MgZn2O3 in P-3m1, holes by r2SCAN + SOC -> Seebeck coefficient (1e+18 cm⁻³ doping, 600 K) 864 μV/K, Seebeck coefficient (1e+19 cm⁻³ doping, 600 K) 666 μV/K, Seebeck coefficient (1e+20 cm⁻³ doping, 600 K) 468 μV/K, Seebeck coefficient (1e+21 cm⁻³ doping, 600 K) 280 μV/K
Ba(ClO$_3$)$_2$·H$_2$O in No. 15, positive charge carriers (holes) by HSE06 + SOC (remark: The holes are so heavy that they may hop rather than move in bands, which the calculation assumes) -> Seebeck coefficient (1e+18 cm⁻³ doping, 600 K) 822 μV/K, Seebeck coefficient (1e+19 cm⁻³ doping, 600 K) 624 μV/K, Seebeck coefficient (1e+20 cm⁻³ doping, 600 K) 425 μV/K, Seebeck coefficient (1e+21 cm⁻³ doping, 600 K) 226 μV/K
CuHg2InS4 in Pmn21, holes by r2SCAN + SOC (remark: The undoped crystal's own electrons and holes change the coefficient by 10 μV/K or more up to 10¹⁹ per cm³ at 300 K, up to 10²⁰ at 600 K and up to 10²⁰ at 900 K, and the second set's often at heavier doping and lower temperature too. Those values, of which some even have their sign reversed, hang on the gap, and on giving electrons and holes the same relaxation time. r2SCAN usually makes a gap too narrow. HSE06 gives these bands a gap of 0.73 eV) -> Seebeck coefficient (1e+18 cm⁻³ doping, 600 K) -77 μV/K, Seebeck coefficient (1e+19 cm⁻³ doping, 600 K) -36 μV/K, Seebeck coefficient (1e+20 cm⁻³ doping, 600 K) 213 μV/K, Seebeck coefficient (1e+21 cm⁻³ doping, 600 K) 121 μV/K
HfSe2 in R-3m, holes by HSE06 + SOC -> Seebeck coefficient (1e+18 cm⁻³ doping, 600 K) 511 μV/K, Seebeck coefficient (1e+19 cm⁻³ doping, 600 K) 318 μV/K, Seebeck coefficient (1e+20 cm⁻³ doping, 600 K) 154 μV/K, Seebeck coefficient (1e+21 cm⁻³ doping, 600 K) 54 μV/K
CdZn$_3$O$_4$ in No. 31, positive charge carriers (holes) by r2SCAN + SOC (remark: The undoped crystal's own electrons and holes change the coefficient by 10 μV/K or more up to 10¹⁹ per cm³ at 900 K, and the second set's often at heavier doping and lower temperature too. Those values, of which some even have their sign reversed, hang on the gap, and on giving electrons and holes the same relaxation time. r2SCAN usually makes a gap too narrow. HSE06 gives these bands a gap of 1.98 eV) -> Seebeck coefficient (1e+18 cm⁻³ doping, 600 K) 726 μV/K, Seebeck coefficient (1e+19 cm⁻³ doping, 600 K) 537 μV/K, Seebeck coefficient (1e+20 cm⁻³ doping, 600 K) 342 μV/K, Seebeck coefficient (1e+21 cm⁻³ doping, 600 K) 166 μV/K
BaSrO2 in R-3m, electrons by HSE06 + SOC -> Seebeck coefficient (1e+18 cm⁻³ doping, 600 K) -606 μV/K, Seebeck coefficient (1e+19 cm⁻³ doping, 600 K) -409 μV/K, Seebeck coefficient (1e+20 cm⁻³ doping, 600 K) -218 μV/K, Seebeck coefficient (1e+21 cm⁻³ doping, 600 K) -71 μV/K
Ca$_6$Sn$_2$NF in No. 225, positive charge carriers (holes) by HSE06 + SOC -> Seebeck coefficient (1e+18 cm⁻³ doping, 600 K) 431 μV/K, Seebeck coefficient (1e+19 cm⁻³ doping, 600 K) 258 μV/K, Seebeck coefficient (1e+20 cm⁻³ doping, 600 K) 114 μV/K
MgCaBaSb2 in Cmc2_1, p-type carriers by HSE06 + SOC -> Seebeck coefficient (1e+18 cm⁻³ doping, 600 K) 449 μV/K, Seebeck coefficient (1e+19 cm⁻³ doping, 600 K) 260 μV/K, Seebeck coefficient (1e+20 cm⁻³ doping, 600 K) 109 μV/K
Na$_2$CuP in No. 63, positive charge carriers (holes) by r2SCAN + SOC (remark: The undoped crystal's own electrons and holes change the coefficient by 10 μV/K or more up to 10¹⁹ per cm³ at 900 K, and the second set's often at heavier doping and lower temperature too. Those values hang on the gap, and on giving electrons and holes the same relaxation time. r2SCAN usually makes a gap too narrow. HSE06 gives these bands a gap of 1.31 eV) -> Seebeck coefficient (1e+18 cm⁻³ doping, 600 K) 678 μV/K, Seebeck coefficient (1e+19 cm⁻³ doping, 600 K) 482 μV/K, Seebeck coefficient (1e+20 cm⁻³ doping, 600 K) 290 μV/K, Seebeck coefficient (1e+21 cm⁻³ doping, 600 K) 114 μV/K
CsCl-type RbBr in Pm-3m, electrons by r2SCAN + SOC -> Seebeck coefficient (1e+18 cm⁻³ doping, 600 K) -440 μV/K, Seebeck coefficient (1e+19 cm⁻³ doping, 600 K) -246 μV/K, Seebeck coefficient (1e+20 cm⁻³ doping, 600 K) -89 μV/K
SnCuLa3Se7 in P6_3, p-type carriers by HSE06 + SOC -> Seebeck coefficient (1e+18 cm⁻³ doping, 600 K) 613 μV/K, Seebeck coefficient (1e+19 cm⁻³ doping, 600 K) 415 μV/K, Seebeck coefficient (1e+20 cm⁻³ doping, 600 K) 222 μV/K, Seebeck coefficient (1e+21 cm⁻³ doping, 600 K) 61 μV/K
Sn(PO$_4$)F in No. 62, positive charge carriers (holes) by r2SCAN + SOC -> Seebeck coefficient (1e+18 cm⁻³ doping, 600 K) 798 μV/K, Seebeck coefficient (1e+19 cm⁻³ doping, 600 K) 600 μV/K, Seebeck coefficient (1e+20 cm⁻³ doping, 600 K) 401 μV/K, Seebeck coefficient (1e+21 cm⁻³ doping, 600 K) 199 μV/K
ScNbO$_4$ in No. 12, electrons as charge carriers by r2SCAN + SOC -> Seebeck coefficient (1e+18 cm⁻³ doping, 600 K) -609 μV/K, Seebeck coefficient (1e+19 cm⁻³ doping, 600 K) -411 μV/K, Seebeck coefficient (1e+20 cm⁻³ doping, 600 K) -221 μV/K, Seebeck coefficient (1e+21 cm⁻³ doping, 600 K) -73 μV/K
SiP$_2$Se$_6$ in No. 146, positive charge carriers (holes) by HSE06 + SOC -> Seebeck coefficient (1e+18 cm⁻³ doping, 600 K) 779 μV/K, Seebeck coefficient (1e+19 cm⁻³ doping, 600 K) 581 μV/K, Seebeck coefficient (1e+20 cm⁻³ doping, 600 K) 383 μV/K, Seebeck coefficient (1e+21 cm⁻³ doping, 600 K) 188 μV/K
Zr$_2$Al$_4$C$_5$ in No. 166, positive charge carriers (holes) by r2SCAN + SOC (remark: The undoped crystal's own electrons and holes change the coefficient by 10 μV/K or more up to 10²¹ per cm³ at 300 K, up to 10²¹ at 600 K and up to 10²¹ at 900 K, and the second set's often at heavier doping and lower temperature too. Those values, of which some even have their sign reversed, hang on the overlap, and on giving electrons and holes the same relaxation time. r2SCAN can close a real gap. HSE06 gives these bands no gap) -> Seebeck coefficient (1e+18 cm⁻³ doping, 600 K) -5 μV/K, Seebeck coefficient (1e+19 cm⁻³ doping, 600 K) -5 μV/K, Seebeck coefficient (1e+20 cm⁻³ doping, 600 K) -5 μV/K, Seebeck coefficient (1e+21 cm⁻³ doping, 600 K) -2 μV/K
rhombohedral As$_2$Te$_3$, electrons as charge carriers by HSE06 + SOC -> Seebeck coefficient (1e+18 cm⁻³ doping, 600 K) -264 μV/K, Seebeck coefficient (1e+19 cm⁻³ doping, 600 K) -317 μV/K, Seebeck coefficient (1e+20 cm⁻³ doping, 600 K) -167 μV/K, Seebeck coefficient (1e+21 cm⁻³ doping, 600 K) -84 μV/K